First-principles data

Compound; Space group; Theory; Formation energy [eV/atom]; experiment
Ag2CO3; P21/m; optB86b-vdW; -0.81; formation enthalpy = -505.8 kJ/mol (298 K)